r2SCAN+rVV10 run on La6PSe2S3 (C2/m) finished: energy above the convex hull = 10 meV atom⁻¹, cohesive energy = 5.95 eV/atom, D(EF) = 0.50 per eV per atom, γ_bare = 14.0 mJ/(mol K²), mass per unit volume = 5.83 g/cm^3